Computed values

## Sr₂(AsO₄)Br (space group Pbcm)
r2SCAN results
electron effective mass: 0.43 electron masses

## SrPtUO₆ (space group P3̄1c)
r2SCAN results
electron effective mass: 49.00 electron masses

## rubidium difluorophosphate (space group Pnma)
r2SCAN results
electron effective mass: 0.55 electron masses

## BeThN₂ (space group Cmcm)
r2SCAN results
electron effective mass: 0.47 electron masses

## BaHoAuTe3 (space group Cmcm)
r2SCAN+rVV10 results
electron effective mass: 0.67 electron masses

## Hf₂ON₂ (space group P2₁/m)
r2SCAN results
electron effective mass: 0.57 electron masses

## CsAuBr₂F (space group I4/mmm)
r2SCAN+rVV10 results
electron effective mass: 0.09 electron masses

## LaRhTiO₆ (space group C2)
r2SCAN results
electron effective mass: 8.30 electron masses

## Ba₃Al₂Bi₄ (space group C2/c)
r2SCAN+rVV10 results
electron effective mass: 0.43 electron masses

## Sr₂GeAs₂ (space group P2₁/c)
r2SCAN+rVV10 results
electron effective mass: 0.49 electron masses

## Na2Ca3Br8 (space group C2/m)
r2SCAN+rVV10 results
electron effective mass: 0.42 electron masses

## SrLaMgTaO₆ (space group P2₁), carriers: electrons
HSE06 with spin-orbit coupling where it matters, over all directions results
electron effective mass: 2.22 electron masses

## Na₂LaYTe₂S₂ (space group P2/m)
vdW-DF2 results
remark: doubtful
electron effective mass: 0.60 electron masses

## Bi₂SnF₈ (space group C2/m)
r2SCAN results
electron effective mass: 1.20 electron masses

## CsNaVCl₆ (space group C2)
r2SCAN+U+rVV10 results
electron effective mass: 9.60 electron masses

## K2H2Te (space group C2/c)
HSE06 results
electron effective mass: 0.47 electron masses